Computed values

formula; space group; system; functional; remark; result
Co₂₈Al₁₄Si₂₈S; P3; non-spin-polarized; DFT (r2SCAN); -; "density 5.56 g/cm³; cohesive energy 4.86 eV/atom; states at Fermi level 0.203 per eV per atom"
Li₆Ba₂Mg; C2/m; -; r²SCAN+rVV10; -; "density 2.04 g/cm³; energy above competing phases 26 meV/atom; cohesive energy 1.77 eV/atom; states at Fermi level 0.59 per eV per atom"
InGa₂AlSb₄; P-42m; -; r²SCAN+rVV10; -; "density 5.29 g/cm³; energy above competing phases 15 meV/atom; cohesive energy 3.15 eV/atom"
La₂FeSi; R3m; -; r²SCAN+rVV10; -; density 5.32 g/cm³
FeCo₅; Cmmm; -; DFT (r2SCAN); -; "density 8.83 g/cm³; energy above competing phases 59 meV/atom; cohesive energy 4.73 eV/atom; states at Fermi level 0.57 per eV per atom"
YBiIrSe5; P-3m1; -; r²SCAN+rVV10; -; "density 7.27 g/cm³; energy above competing phases 147 meV/atom; cohesive energy 4.33 eV/atom; states at Fermi level 0.25 per eV per atom"
CBi; P2₁/c; -; r²SCAN+rVV10; -; "density 8.38 g/cm³; energy above competing phases 31 meV/atom; cohesive energy 5.10 eV/atom; states at Fermi level 0.08 per eV per atom"
Sc₄BC₄; P4/mmm; -; DFT (r2SCAN); -; density 3.55 g/cm³
Ru₃Ge₂; R-3m; -; DFT (r2SCAN); -; "density 10.54 g/cm³; energy above competing phases 210 meV/atom; cohesive energy 5.34 eV/atom; states at Fermi level 0.86 per eV per atom"
glassy Si-B-O-N (cation ratio Si:B = 53:47, N/(N+O) = 0.46); -; -; r²SCAN+rVV10; a learned potential made the glass; "density 2.321 g/cm³; Young's modulus 100.012 GPa; mean coordination of the cations 3.508; mean bond length 1.580 Å; formation energy -1.841 eV/atom"
Yb₄Bi₃; I-43d; -; r²SCAN+rVV10; -; density 10.5 g/cm³
Ca3La; R-3m; no spin; DFT (r2SCAN); -; "density 2.59 g/cm³; states at Fermi level 1.796 per eV per atom"
Co₂₄Ni₅; I-43m; -; DFT (r2SCAN); -; "density 9.00 g/cm³; energy above competing phases 74 meV/atom; cohesive energy 4.65 eV/atom; states at Fermi level 0.97 per eV per atom"
melt-quenched amorphous Co–Fe–Nb–Si (50 at.% Co, 21 at.% Fe, 12 at.% Nb and 17 at.% Si); -; -; DFT (r2SCAN); a learned potential made the glass; density 7.88 g/cm³
Ca₂In; Cmcm; -; DFT (r2SCAN); -; "density 3.267 g/cm³; mean distance to the nearest neighbour 3.299 Å; lattice constant a 3.854 Å; lattice constant b 18.53 Å; lattice constant c 5.550 Å; shortest distance from In to another atom 3.298 Å"
CuGaZrS3; Cmcm; -; DFT (r2SCAN); -; density 4.46 g/cm³